| formula | space group | system | method | coefficient of the T-linear term in the electronic heat capacity [mJ/(mol K²)] |
|---|---|---|---|---|
| zirconium tantalum cobalt silicide (ZrTaCoSi2) | I-4m2 | (100) slab, t_film = 3.8 Å | PBEsol+DMFT | 10.585 |
| Nb-Ni compound NbNi2 | I4/mmm | - | PBEsol+DMFT | 4.608 |